DFT results

| Compound | Space group | Functional | Result |
|---|---|---|---|
| Zn4B6O12S | I-43m | DFT-r2SCAN | field gradient Vzz (S) 0.00 ×10²¹ V/m² |
| chalcopyrite BeSnAs2 | I-42d | DFT-r2SCAN | field gradient Vzz (Be) -0.059 ×10²¹ V/m²; field gradient's asymmetry (Be) 0.00; quadrupole coupling size (Be) 0.076 MHz; highest NQR line (Be) 0.038 MHz; field gradient Vzz (Sn) 1.33 ×10²¹ V/m²; field gradient's asymmetry (Sn) 0.00 |
| C16H13FO3S | P-1 | r²SCAN+rVV10 | field gradient Vzz (S) 1.68 ×10²¹ V/m²; field gradient's asymmetry (S) 0.44; quadrupole coupling size (S) 2.81 MHz; highest NQR line (S) 1.45 MHz; field gradient Vzz (F) 27.4 ×10²¹ V/m²; field gradient's asymmetry (F) 0.15 |
| vergasovaite (Cu3MoO5(SO4)) | - | r²SCAN+U | field gradient Vzz (Mo) 4.33 ×10²¹ V/m²; field gradient's asymmetry (Mo) 0.94; quadrupole coupling size (Mo) 2.30 MHz; highest NQR line (Mo) 0.614 MHz; field gradient Vzz (S) -0.34 ×10²¹ V/m²; field gradient's asymmetry (S) 0.60 |
| Ti2RuPd | P4/mmm | DFT-r2SCAN | field gradient Vzz (Ti) 1.25 ×10²¹ V/m²; field gradient's asymmetry (Ti) 0.61; quadrupole coupling size (Ti) 7.45 MHz; highest NQR line (Ti) 1.53 MHz; field gradient Vzz (Ru) -3.68 ×10²¹ V/m²; field gradient's asymmetry (Ru) 0.00 |
| BaZrZn4 | P6/mmm | DFT-r2SCAN | field gradient Vzz (Ba) -19.9 ×10²¹ V/m²; field gradient's asymmetry (Ba) 0.00; quadrupole coupling size (Ba) 114 MHz; highest NQR line (Ba) 56.8 MHz; field gradient Vzz (Zr) 0.95 ×10²¹ V/m²; field gradient's asymmetry (Zr) 0.00 |
| Ni5GaS | P4/mmm | DFT-r2SCAN | field gradient Vzz (Ga) -1.32 ×10²¹ V/m²; field gradient's asymmetry (Ga) 0.00; quadrupole coupling size (Ga) 5.47 MHz; highest NQR line (Ga) 2.74 MHz; field gradient Vzz (S) 2.29 ×10²¹ V/m²; field gradient's asymmetry (S) 0.00 |
| La12Ni2Ir5 | C2/m | DFT-r2SCAN | field gradient Vzz (Ni) -7.55 ×10²¹ V/m²; field gradient's asymmetry (Ni) 0.73; quadrupole coupling size (Ni) 29.6 MHz; highest NQR line (Ni) 16.1 MHz |
| CaPt4P2 | P4_2/mnm | DFT-r2SCAN | field gradient Vzz (Ca) 2.31 ×10²¹ V/m²; field gradient's asymmetry (Ca) 0.71; quadrupole coupling size (Ca) 2.28 MHz; highest NQR line (Ca) 0.462 MHz; field gradient Vzz (P) -0.58 ×10²¹ V/m²; field gradient's asymmetry (P) 0.09 |
| Y4Pd3Al16 | P4/mmm | DFT-r2SCAN | field gradient Vzz (Y) 2.89 ×10²¹ V/m²; field gradient's asymmetry (Y) 0.70 |
| K2NHS2O7 | P2_1/c | DFT-r2SCAN | field gradient Vzz (N) -13.0 ×10²¹ V/m²; field gradient's asymmetry (N) 0.96; quadrupole coupling size (N) 6.44 MHz; highest NQR line (N) 6.38 MHz; field gradient Vzz (H) 3.03 ×10²¹ V/m²; field gradient's asymmetry (H) 0.19 |
| PtAsSe | P2_13 | DFT-r2SCAN | field gradient Vzz (As) 17.4 ×10²¹ V/m²; field gradient's asymmetry (As) 0.00; quadrupole coupling size (As) 131 MHz; highest NQR line (As) 65.6 MHz; field gradient Vzz (Se) 7.03 ×10²¹ V/m²; field gradient's asymmetry (Se) 0.00 |